Fe0.62B0.16Co0.12Si0.1 amorphous alloy by r²SCAN (remark: a learned potential made the glass; this method failed its lab check) => κL(300 K) 0.90 W/m·K